Computed values

| Formula | Space group | Theory | Result |
|---|---|---|---|
| tetragonal ThFe₂C₂ | #139 | r²SCAN | electronic density of states N(E_F) with SO coupling 0.45 per eV per atom |
| orthorhombic SrEuBi₄ | #38 | r²SCAN+rVV10 | electronic density of states N(E_F) with SO coupling 0.42 per eV per atom |
| rhombohedral PaPt₂Zn | #166 | r²SCAN | electronic density of states N(E_F) with SO coupling 0.91 per eV per atom |
| Yb2Fe12P7 | P-6 | r²SCAN | electronic density of states N(E_F) with SO coupling 0.69 per eV per atom |
| monoclinic Zr₃Sn₄Sb₂ | #5 | r²SCAN | electronic density of states N(E_F) with SO coupling 0.33 per eV per atom |
| tetragonal YPtGa₃ | #107 | r²SCAN | electronic density of states N(E_F) with SO coupling 0.38 per eV per atom |
| tetragonal Hf₅VSb₂ | #140 | r²SCAN | electronic density of states N(E_F) with SO coupling 0.77 per eV per atom |
| orthorhombic HfNiB₄ | #55 | r²SCAN | electronic density of states N(E_F) with SO coupling 0.30 per eV per atom; SOC-corrected cohesive energy 6.46 eV atom⁻¹ |
| YPt5Al2 | I4/mmm | r²SCAN | electronic density of states N(E_F) with SO coupling 0.20 per eV per atom; SOC-corrected cohesive energy 5.72 eV atom⁻¹ |
| monoclinic BaPdNpS₃ | #11 | r²SCAN | electronic density of states N(E_F) with SO coupling 0.40 per eV per atom |
| TaTc | Pm-3m | r²SCAN | electronic density of states N(E_F) with SO coupling 0.21 per eV per atom |
| orthorhombic La₅Pt₂N₂ | #46 | r²SCAN+rVV10 | electronic density of states N(E_F) with SO coupling 0.61 per eV per atom; SOC-corrected cohesive energy 5.80 eV atom⁻¹ |
| Co2SnP | Pmmn | r²SCAN | electronic density of states N(E_F) with SO coupling 0.42 per eV per atom |
| monoclinic Tl₂PuTeSe₄ | #10 | r²SCAN+rVV10 | electronic density of states N(E_F) with SO coupling 0.36 per eV per atom |
| hexagonal Co₃Ir | #187 | r²SCAN | electronic density of states N(E_F) with SO coupling 0.87 per eV per atom; SOC-corrected cohesive energy 5.01 eV atom⁻¹ |
| Sc6Rh5Pt | Cmmm | r²SCAN | electronic density of states N(E_F) with SO coupling 0.43 per eV per atom; SOC-corrected cohesive energy 5.72 eV atom⁻¹ |